Calculated properties

According to r²SCAN, LiCu$_3$Te$_2$ (I$\bar{4}$2d) has a unit cell volume of 469.4 Å³, a number of atoms in the cell of 24 and a volume per atom of 19.56 Å³.
According to GGA-PBEsol, MnHgBr$_2$ (C2/m) has a unit cell volume of 227.5 Å³, a number of atoms in the cell of 8 and a volume per atom of 28.44 Å³.
According to DFT-LDA, Ru$_7$Ni (Fm$\bar{3}$m) has a unit cell volume of 413.8 Å³ and a number of formula units Z of 4.
According to r²SCAN, Rb$_2$ThO$_3$ (C2/m) has a unit cell volume of 486.0 Å³ and a number of formula units Z of 4.
At the r²SCAN+D3 level, dipotassium tetraborate (K$_2$B$_4$O$_7$) (P$\bar{1}$) shows a unit cell volume (Z = 4) of 609.4 Å³ and a volume per atom of 11.72 Å³.
At the HISS level, ZrRu$_2$SiGe (I4mm) shows a unit cell volume (10 atoms) of 156.7 Å³.
According to HSE, CaMg$_4$O$_5$ (C2/m) has a unit cell volume (Z = 2) of 204.4 Å³.
According to r²SCAN, RaRu$_2$Ge$_2$ (Fddd) has a unit cell volume of 888.0 Å³ and a number of formula units Z of 8.
At the PET-OMAD-S (machine-learned potential) level, kesterite copper zinc tin selenide (I$\bar{4}$) shows a unit cell volume of 362.0 Å³ and a number of atoms in the cell of 16.
At the MACE-MPA-0 (machine-learned potential) level, Li$_2$TaAsO$_6$ (P4/m) shows a unit cell volume (Z = 1) of 106.3 Å³.
At the r²SCAN level, orthorhombic perovskite calcium titanium trioxide shows a unit cell volume of 224.3 Å³ and a number of formula units Z of 4.
At the r²SCAN level, Hf$_6$GeAs$_3$P$_2$ (C2/m) shows a unit cell volume (24 atoms) of 458.2 Å³ and a volume per atom of 19.09 Å³.
At the r²SCAN0 level, Ba$_{26}$MgO$_{27}$ (R3m) shows a unit cell volume (hexagonal axes) of 3378 Å³ and a number of atoms in the cell of 162.
According to HSE, NiInSn (Ima2) has a unit cell volume (Z = 4) of 220.4 Å³.
At the PW91 level, InScO3 (P63/mmc) shows a unit cell volume of 132.7 Å³ and a number of atoms in the cell of 10.
At the GGA-PBEsol level, LaZnGa (P6$_3$/mmc) shows a unit cell volume of 134.6 Å³ and a number of formula units Z of 2.
At the r²SCAN level, Ag$_3$Te$_2$ (P$\bar{3}$m1) shows a unit cell volume of 123.2 Å³, a number of atoms in the cell of 5 and a volume per atom of 24.65 Å³.
At the HSE level, Fe$_2$GeO$_5$ (Pbam) shows a unit cell volume (Z = 4) of 398.4 Å³ and a volume per atom of 12.45 Å³.
According to MACE-MPA-0 (machine-learned potential), Mg3Pd4Pb2 (P-3m1) has a unit cell volume of 167.0 Å³ and a number of atoms in the cell of 9.
At the r²SCAN level, Ra2LuCmO6 (Fm-3m) shows a unit cell volume (40 atoms) of 660.4 Å³.
According to r²SCANh, TlCu$_{12}$In$_6$Al$_5$S$_{24}$ (C2) has a unit cell volume (96 atoms) of 1929 Å³ and a volume per atom of 20.09 Å³.
At the r²SCAN level, TmTaO4 (P2/c) shows a unit cell volume (12 atoms) of 142.1 Å³ and a volume per atom of 11.84 Å³.
According to PET-OMAD-S (machine-learned potential), TaNbN2 (Imm2) has a unit cell volume of 85.22 Å³ and a number of formula units Z of 2.
At the GGA-PBEsol level, BaPbZr$_2$O$_6$ (P4/mmm) shows a unit cell volume of 143.7 Å³ and a number of atoms in the cell of 10.
At the N12 level, Ra$_2$SrAl$_2$As$_4$ (C2/m) shows a unit cell volume (18 atoms) of 508.5 Å³ and a volume per atom of 28.25 Å³.
At the AM05 level, Mg3In2O6 (R3m) shows a unit cell volume (hexagonal axes, 33 atoms) of 423.9 Å³.
At the MACE-MPA-0 (machine-learned potential) level, ZrNiSi$_2$ (Pmn2$_1$) shows a unit cell volume (Z = 2) of 114.3 Å³.
According to r²SCAN, Ba$_3$Si$_6$O$_9$N$_4$ (P3) has a unit cell volume (22 atoms) of 309.8 Å³.
According to GGA-PBEsol, AgSbO (Pnma) has a unit cell volume (Z = 4) of 245.2 Å³ and a volume per atom of 20.43 Å³.
According to PET-OMAD-S (machine-learned potential), Pt$_5$Ag$_6$ (C2/m) has a unit cell volume (Z = 2) of 347.4 Å³ and a volume per atom of 15.79 Å³.
According to HSE, Al$_5$P$_2$AsSb$_2$ (R3m) has a unit cell volume (hexagonal axes, 30 atoms) of 728.8 Å³.
At the MACE-MPA-0 (machine-learned potential) level, Ba$_3$Ti$_2$SnO$_9$ (Cmmm) shows a unit cell volume of 407.2 Å³, a number of formula units Z of 2 and a volume per atom of 13.57 Å³.